| compound | symmetry | theory | formation energy [eV/atom] |
|---|---|---|---|
| ScTiZnAl | I-4m2 | DFT-r2SCAN | -0.36 |